| Crystal | Space group | Functional | Result |
|---|---|---|---|
| InAl5N3P3 | P1 | DFT (PBEsol) | unit cell volume (Z = 1) 186.3 Å³ |
| CsAgRuCl6 | P312 | MACE-MPA-0 (machine-learned potential) | unit-cell volume (Z = 1) 311.6 Å³ |
| LaVO₂(IO₃)₄·H₂O | #4 | r2SCAN meta-GGA | unit cell volume 648.6 Å³; number of formula units Z 2 |
| TaGe | #216 | r2SCAN+rVV10 | cell volume V 196.1 Å³; number of atoms in the cell 8 |
| NiAs-type niobium monosulfide | #194 | vdW-DF-cx | cell volume (Z = 2) 61.39 Å³ |
| AuCuCs₂Br₂Cl₄ | #139 | r2SCAN+rVV10 | unit-cell volume (Z = 2) 570.8 Å³ |
| Sn₂PbMgS₃Se | #6 | PET-OMAD-S (machine-learned potential) | unit cell volume (Z = 1) 188.9 Å³ |
| TaAuAl | P63/mmc | r2SCAN meta-GGA | cell volume V (6 atoms) 99.20 Å³; volume per atom 16.53 Å³ |
| Sc₂IrLi | #225 | DFT-LDA | cell volume V 259.2 Å³; number of atoms in the cell 16 |
| TiSiC₂ | #186 | MACE-MPA-0 (machine-learned potential) | conventional cell volume (Z = 2) 92.50 Å³; volume per atom 11.56 Å³ |
| TaTiLaO₆ | #163 | r2SCAN meta-GGA | cell volume V 243.9 Å³; number of formula units Z 2; volume per atom 13.55 Å³ |
| thallium monoselenide | #140 | DFT (PBE) | conventional cell volume (32 atoms) 913.9 Å³ |
| Y2FeAu | P4/mmm | SevenNet-0 (machine-learned potential) | conventional cell volume (4 atoms) 87.62 Å³; volume per atom 21.91 Å³ |
| cadmium tellurate | #31 | MACE-MPA-0 (machine-learned potential) | unit cell volume (Z = 2) 184.8 Å³ |
| L12 NbCo3 | Pm-3m | DFT (PBEsol) | volume of the unit cell (4 atoms) 46.16 Å³ |
| CuHfGe₂ | #129 | r2SCAN meta-GGA | cell volume V 128.7 Å³; number of atoms in the cell 8 |
| OsK₂O₂BrCl₃ | #42 | r2SCAN meta-GGA | unit cell volume (36 atoms) 886.9 Å³ |
| tungsten diarsenide | #12 | SCAN | unit cell volume (12 atoms) 199.0 Å³ |
| tetraindium triselenide | #58 | PET-OMAD-S (machine-learned potential) | cell volume V 755.6 Å³; number of atoms in the cell 28 |
| In₄NAs₃ | #65 | DFT (PBE) | unit cell volume (Z = 2) 337.7 Å³; volume per atom 21.10 Å³ |
| AuLi₂Ge | #216 | DFT (PBEsol) | volume of the conventional unit cell (16 atoms) 232.0 Å³ |
| HgAgTlSe₃ | #8 | r2SCAN+rVV10 | volume of the unit cell (12 atoms) 345.8 Å³; volume per atom 28.82 Å³ |
| PtFe₂CrTi₄ | #160 | SevenNet-0 (machine-learned potential) | cell volume (hexagonal axes, 24 atoms) 332.2 Å³ |
| SrZnSn2O6 | P4/mmm | rigid-ion Morse (force field) | conventional cell volume (Z = 1) 131.7 Å³; volume per atom 13.17 Å³ |
| AgMg₂P₂O₈ | #14 | r2SCAN meta-GGA | volume of the conventional unit cell (Z = 2) 307.8 Å³ |
| V₈Ni₂O₁₅ | #15 | r2SCAN+U | unit-cell volume 995.0 Å³; number of atoms in the cell 100 |
| Al₁₅Mg₈AgO₃₂ | #166 | r2SCAN meta-GGA | conventional cell volume (hexagonal axes, 168 atoms) 1614 Å³ |
| TiAc₂O₅ | #14 | r2SCAN meta-GGA | conventional cell volume 541.4 Å³; number of formula units Z 4 |
| In₃BiTe₆ | #11 | r2SCAN+rVV10 | volume of the unit cell (Z = 8) 2826 Å³ |
| VCuSe₂ | #122 | r2SCAN meta-GGA | volume of the unit cell 351.2 Å³; number of formula units Z 4; volume per atom 21.95 Å³ |
| Sr₂PBr | #166 | r2SCAN+rVV10 | cell volume V (hexagonal axes) 376.0 Å³; number of atoms in the cell 12 |
| IrRh₃Sc₄ | #139 | r2SCAN meta-GGA | unit-cell volume (Z = 2) 264.8 Å³ |